Computed values

Ta2Lu2O7 in Fd-3m, p-type conduction; r2SCAN + SOC (remark: The undoped crystal's own electrons and holes change the coefficient by 10 μV/K or more up to 10²⁰ per cm³ at 300 K, up to 10²¹ at 600 K and up to 10²¹ at 900 K, and the second set's often at heavier doping and lower temperature too. Those values hang on the overlap, and on giving electrons and holes the same relaxation time. r2SCAN can close a real gap. HSE06 gives these bands no gap); Seebeck coefficient at 300 K (doping 1e+18 per cm³): 23 μV/K; Seebeck coefficient at 300 K (doping 1e+19 per cm³): 23 μV/K; Seebeck coefficient at 300 K (doping 1e+20 per cm³): 22 μV/K; Seebeck coefficient at 300 K (doping 1e+21 per cm³): 19 μV/K
SrTe3O8 in P42/m, electrons; HSE06 + SOC; Seebeck coefficient at 300 K (doping 1e+18 per cm³): -528 μV/K; Seebeck coefficient at 300 K (doping 1e+19 per cm³): -332 μV/K; Seebeck coefficient at 300 K (doping 1e+20 per cm³): -154 μV/K; Seebeck coefficient at 300 K (doping 1e+21 per cm³): -48 μV/K
lead(II) zirconate in R-3, conduction electrons; r2SCAN + SOC; Seebeck coefficient at 300 K (doping 1e+18 per cm³): -692 μV/K; Seebeck coefficient at 300 K (doping 1e+19 per cm³): -494 μV/K; Seebeck coefficient at 300 K (doping 1e+20 per cm³): -297 μV/K; Seebeck coefficient at 300 K (doping 1e+21 per cm³): -111 μV/K
wurtzite GeSi in P6_3mc, conduction electrons; r2SCAN + SOC (remark: The undoped crystal's own electrons and holes change the coefficient by 10 μV/K or more up to 10¹⁸ per cm³ at 600 K and up to 10¹⁹ at 900 K, and the second set's often at heavier doping and lower temperature too. Those values hang on the gap, and on giving electrons and holes the same relaxation time. r2SCAN usually makes a gap too narrow. HSE06 gives these bands a gap of 0.91 eV); Seebeck coefficient at 300 K (doping 1e+18 per cm³): -602 μV/K; Seebeck coefficient at 300 K (doping 1e+19 per cm³): -405 μV/K; Seebeck coefficient at 300 K (doping 1e+20 per cm³): -217 μV/K; Seebeck coefficient at 300 K (doping 1e+21 per cm³): -68 μV/K
Sr2OCN2 in R-3m, p-type conduction; HSE06 + SOC; Seebeck coefficient at 300 K (doping 1e+18 per cm³): 629 μV/K; Seebeck coefficient at 300 K (doping 1e+19 per cm³): 432 μV/K; Seebeck coefficient at 300 K (doping 1e+20 per cm³): 247 μV/K; Seebeck coefficient at 300 K (doping 1e+21 per cm³): 110 μV/K
SnGe4Te4Se in R3m, p-type conduction; r2SCAN + SOC (remark: The undoped crystal's own electrons and holes change the coefficient by 10 μV/K or more up to 10¹⁸ per cm³ at 600 K and up to 10¹⁹ at 900 K, and the second set's often at heavier doping and lower temperature too. Those values hang on the gap, and on giving electrons and holes the same relaxation time. r2SCAN usually makes a gap too narrow. HSE06 gives these bands a gap of 0.61 eV); Seebeck coefficient at 300 K (doping 1e+18 per cm³): 481 μV/K; Seebeck coefficient at 300 K (doping 1e+19 per cm³): 286 μV/K; Seebeck coefficient at 300 K (doping 1e+20 per cm³): 118 μV/K; Seebeck coefficient at 300 K (doping 1e+21 per cm³): 30 μV/K
strontium zincate in Pna2_1, p-type conduction; r2SCAN + SOC (remark: The holes are so heavy that they may hop rather than move in bands, which the calculation assumes); Seebeck coefficient at 300 K (doping 1e+18 per cm³): 799 μV/K; Seebeck coefficient at 300 K (doping 1e+19 per cm³): 600 μV/K; Seebeck coefficient at 300 K (doping 1e+20 per cm³): 402 μV/K; Seebeck coefficient at 300 K (doping 1e+21 per cm³): 209 μV/K
MoSc6O12 in R-3, p-type conduction; HSE06 + SOC; Seebeck coefficient at 300 K (doping 1e+18 per cm³): 644 μV/K; Seebeck coefficient at 300 K (doping 1e+19 per cm³): 448 μV/K; Seebeck coefficient at 300 K (doping 1e+20 per cm³): 270 μV/K; Seebeck coefficient at 300 K (doping 1e+21 per cm³): 132 μV/K
CdBiS2Br in C2/m, p-type conduction; HSE06 + SOC; Seebeck coefficient at 300 K (doping 1e+18 per cm³): 581 μV/K; Seebeck coefficient at 300 K (doping 1e+19 per cm³): 386 μV/K; Seebeck coefficient at 300 K (doping 1e+20 per cm³): 221 μV/K; Seebeck coefficient at 300 K (doping 1e+21 per cm³): 90 μV/K
Ca3SiO in Pnma, p-type conduction; HSE06 + SOC; Seebeck coefficient at 300 K (doping 1e+18 per cm³): 412 μV/K; Seebeck coefficient at 300 K (doping 1e+19 per cm³): 226 μV/K; Seebeck coefficient at 300 K (doping 1e+20 per cm³): 79 μV/K
Cu2SiO3 in Imm2, conduction electrons; r2SCAN + SOC (remark: The undoped crystal's own electrons and holes change the coefficient by 10 μV/K or more up to 10¹⁸ per cm³ at 900 K, and the second set's often at heavier doping and lower temperature too. Those values hang on the gap, and on giving electrons and holes the same relaxation time. r2SCAN usually makes a gap too narrow. HSE06 gives these bands a gap of 2.34 eV); Seebeck coefficient at 300 K (doping 1e+18 per cm³): -431 μV/K; Seebeck coefficient at 300 K (doping 1e+19 per cm³): -238 μV/K; Seebeck coefficient at 300 K (doping 1e+20 per cm³): -84 μV/K
BeCu2SiS4 in I-42m, p-type conduction; HSE06 + SOC; Seebeck coefficient at 300 K (doping 1e+18 per cm³): 551 μV/K; Seebeck coefficient at 300 K (doping 1e+19 per cm³): 355 μV/K; Seebeck coefficient at 300 K (doping 1e+20 per cm³): 170 μV/K; Seebeck coefficient at 300 K (doping 1e+21 per cm³): 59 μV/K
MoW7Se16 in P-6m2, p-type conduction; HSE06 + SOC; Seebeck coefficient at 300 K (doping 1e+18 per cm³): 504 μV/K; Seebeck coefficient at 300 K (doping 1e+19 per cm³): 309 μV/K; Seebeck coefficient at 300 K (doping 1e+20 per cm³): 137 μV/K; Seebeck coefficient at 300 K (doping 1e+21 per cm³): 35 μV/K
lizardite-1T (Mg3Si2O9H4), p-type conduction; HSE06 + SOC; Seebeck coefficient at 300 K (doping 1e+18 per cm³): 749 μV/K; Seebeck coefficient at 300 K (doping 1e+19 per cm³): 551 μV/K; Seebeck coefficient at 300 K (doping 1e+20 per cm³): 354 μV/K; Seebeck coefficient at 300 K (doping 1e+21 per cm³): 162 μV/K
antimony orthophosphate in P2_1/m, p-type conduction; HSE06 + SOC; Seebeck coefficient at 300 K (doping 1e+18 per cm³): 559 μV/K; Seebeck coefficient at 300 K (doping 1e+19 per cm³): 362 μV/K; Seebeck coefficient at 300 K (doping 1e+20 per cm³): 176 μV/K; Seebeck coefficient at 300 K (doping 1e+21 per cm³): 58 μV/K
YCuS2 in Pnma, electrons; HSE06 + SOC; Seebeck coefficient at 300 K (doping 1e+18 per cm³): -604 μV/K; Seebeck coefficient at 300 K (doping 1e+19 per cm³): -406 μV/K; Seebeck coefficient at 300 K (doping 1e+20 per cm³): -213 μV/K; Seebeck coefficient at 300 K (doping 1e+21 per cm³): -54 μV/K
Hg2CuBS4 in I-4, conduction electrons; r2SCAN + SOC (remark: The undoped crystal's own electrons and holes change the coefficient by 10 μV/K or more up to 10¹⁸ per cm³ at 600 K and up to 10¹⁹ at 900 K, and the second set's often at heavier doping and lower temperature too. Those values hang on the gap, and on giving electrons and holes the same relaxation time. r2SCAN usually makes a gap too narrow. HSE06 gives these bands a gap of 1.27 eV); Seebeck coefficient at 300 K (doping 1e+18 per cm³): -228 μV/K; Seebeck coefficient at 300 K (doping 1e+19 per cm³): -84 μV/K; Seebeck coefficient at 300 K (doping 1e+20 per cm³): -40 μV/K
CrAl6Sr4O16 in I-4m2, p-type conduction; HSE06 + SOC; Seebeck coefficient at 300 K (doping 1e+18 per cm³): 566 μV/K; Seebeck coefficient at 300 K (doping 1e+19 per cm³): 369 μV/K; Seebeck coefficient at 300 K (doping 1e+20 per cm³): 183 μV/K; Seebeck coefficient at 300 K (doping 1e+21 per cm³): 56 μV/K
NASICON-type AgSn2P3O12, conduction electrons; r2SCAN + SOC; Seebeck coefficient at 300 K (doping 1e+18 per cm³): -382 μV/K; Seebeck coefficient at 300 K (doping 1e+19 per cm³): -193 μV/K; Seebeck coefficient at 300 K (doping 1e+20 per cm³): -58 μV/K
AgCN4H4 in P-1, electrons; HSE06 + SOC; Seebeck coefficient at 300 K (doping 1e+18 per cm³): -590 μV/K; Seebeck coefficient at 300 K (doping 1e+19 per cm³): -393 μV/K; Seebeck coefficient at 300 K (doping 1e+20 per cm³): -208 μV/K; Seebeck coefficient at 300 K (doping 1e+21 per cm³): -92 μV/K
TmRbS2 in R-3m, conduction electrons; HSE06; Seebeck coefficient at 300 K (doping 1e+18 per cm³): -524 μV/K; Seebeck coefficient at 300 K (doping 1e+19 per cm³): -327 μV/K; Seebeck coefficient at 300 K (doping 1e+20 per cm³): -147 μV/K; Seebeck coefficient at 300 K (doping 1e+21 per cm³): -39 μV/K
SrHfAs2O8 in C2/m, conduction electrons; HSE06 + SOC; Seebeck coefficient at 300 K (doping 1e+18 per cm³): -530 μV/K; Seebeck coefficient at 300 K (doping 1e+19 per cm³): -336 μV/K; Seebeck coefficient at 300 K (doping 1e+20 per cm³): -162 μV/K; Seebeck coefficient at 300 K (doping 1e+21 per cm³): -37 μV/K
alpha-thorium diphosphate, p-type conduction; HSE06 + SOC (remark: The holes are so heavy that they may hop rather than move in bands, which the calculation assumes); Seebeck coefficient at 300 K (doping 1e+18 per cm³): 782 μV/K; Seebeck coefficient at 300 K (doping 1e+19 per cm³): 583 μV/K; Seebeck coefficient at 300 K (doping 1e+20 per cm³): 385 μV/K; Seebeck coefficient at 300 K (doping 1e+21 per cm³): 184 μV/K
Ta2Zn3O8 in C2/c, conduction electrons; r2SCAN + SOC; Seebeck coefficient at 300 K (doping 1e+18 per cm³): -485 μV/K; Seebeck coefficient at 300 K (doping 1e+19 per cm³): -291 μV/K; Seebeck coefficient at 300 K (doping 1e+20 per cm³): -127 μV/K; Seebeck coefficient at 300 K (doping 1e+21 per cm³): -67 μV/K